Formula, Symmetry, Case, Functional, Remark, Highest-frequency Γ mode without LO–TO splitting [cm^-1]
Pb2Cd3STe4, R3m, -, PET-OMAD-S (machine-learned potential), without LO-TO splitting, 244
trigonal Zn₅S₄Te, P3m1, under uniaxial strain of -2% in the [11̄00] direction, HSE06 hybrid DFT, without LO-TO splitting, 341